Formula & Symmetry & Case & Theory & Remark & Result \\
\hline
MgZr$_{2}$Ge & P4/mmm, #123 & - & hybrid DFT (HSE06) & - & energy of formation -0.32 eV per atom \\
SmTaO4 & P2/c & holes & r²SCAN+SOC & - & Seebeck coefficient at 300 K (doping 1e+18 per cm³) 597 μV/K; Seebeck coefficient at 300 K (doping 1e+19 per cm³) 400 μV/K; Seebeck coefficient at 300 K (doping 1e+20 per cm³) 213 μV/K; Seebeck coefficient at 300 K (doping 1e+21 per cm³) 80 μV/K \\
K3In2Br5 & I4/mmm & +2.25% shear strain between [110] and [001] & PET-OMat-S (machine-learned potential) & - & lowest optical phonon at the zone centre (negative if imaginary) 17.52 cm⁻¹ \\
K$_{4}$BaNp$_{3}$O$_{12}$ & Im$\bar{3}$m, #229 & - & DFT (r2SCAN) & - & net moment 0.00 μB per atom \\
PdAg3 & P63/mmc & - & EAM (force field) & - & volume 16.5 Å³ per atom \\
ilmenite-type magnesium metagermanate & R$\bar{3}$, #148 & holes in the valence band & r²SCAN+SOC & - & highest power factor over relaxation time (300 K) 27 ×10¹⁰ W/(m K² s); highest power factor over relaxation time (600 K) 37 ×10¹⁰ W/(m K² s); highest power factor over relaxation time (900 K) 38 ×10¹⁰ W/(m K² s) \\
Ca$_{4}$Ag$_{2}$ZnGa & R$\bar{3}$m, #166 & (11$\bar{2}$0) slab, film 5.1 angstroms in thickness & DFT (PBEsol) & - & work function 2.92 eV \\
Ti(0001) on YF3(010) (β-YF3 structure) & - & - & r²SCAN+rVV10 & this method failed a lab check: a work of adhesion's change between two substrates & work of separation 0.940 J/m²; work of adhesion (at most twice the metal's surface energy) 0.943 J/m²; contact angle 127 degrees \\